[DFT-r2SCAN] Ni₃Fe₂Co [P1] (remark: another spin order may be lower): magnetic moment = 9.66 μB/formula unit